DFT results

When SnCuGe [F-43m] is calculated with DFT (PBEsol) (remark: without LO-TO splitting), the highest phonon wavenumber at q = 0 (without LO–TO splitting) is 154 cm⁻¹.
We ran r2SCAN meta-GGA on MoPdNi2Ge2 [P4mm] and found that its computed energy gap is 0.00 eV.
When YAg2GaS4 [P1] is calculated with r2SCAN meta-GGA, the hull distance is 92 meV/atom, the cohesive energy per atom is 4.07 eV/atom and the density is 4.64 g/cm³.
We ran r2SCAN meta-GGA on Co3Rh2Se8 [C2/m] and found that its max. atomic-sphere spin moment m_s is 2.01 μB.
When Y2FeNiSi4 [Amm2] is calculated with r2SCAN meta-GGA, the worst-axis ρ_0λ is 52.4 ×10⁻¹⁶ Ω m².
We ran r2SCAN+rVV10 on C17H13BrO2Se [P-1] and found that its hull distance is 270 meV/atom, its cohesive energy per atom is 5.06 eV/atom and its density is 1.93 g/cm³.
We ran r2SCAN+rVV10 on NbO2I [Pnma] (at 300 K) and found that its κ_L ∥ a (within one 100 nm grain) is 0.56 W m-1 K-1, its lattice thermal conductivity along the b axis within a single 100 nm grain is 7.7 W m-1 K-1 and its lattice thermal conductivity κ_L of an individual 100 nm crystallite along the c axis is 8.9 W m-1 K-1.
We ran r2SCAN+U on Sr4CoIr3O12 [P-1] and found that its Fermi-level density of states is 0.15 per eV per atom.